With DFT-PBEsol, we obtain for Ca1 Ga3 (space group #221) a cell volume of 76.80 Å³ and a number of formula units Z of 1. Calculations on Al1 In1 Sc4 (space group #187) with PET-OMat-S (machine-learned potential) yield a cell volume of 134.1 Å³ and a number of formula units Z of 1. Calculations on lithium cyanide (space group #59) with DFT-PBEsol yield a cell volume (Z = 2) of 68.52 Å³ and a volume per atom of 11.42 Å³. With N12, we obtain for Ag3 La2 Si1 (space group #25) a cell volume of 139.1 Å³ and a number of formula units Z of 1.